Calculated properties

According to r²SCAN, Zn3Ti3Hf2 (Pmmm, No. 47) has a mean Bader effective charge Q_B of Hf of 0.64 e, a mean Bader effective charge Q_B of Ti of 0.67 e and a mean Bader effective charge Q_B of Zn of -1.10 e.
According to r²SCAN+rVV10, SnS (Cmcm, No. 63) has a mean Bader effective charge Q_B of Sn of 1.01 e and a mean Bader effective charge Q_B of S of -1.01 e.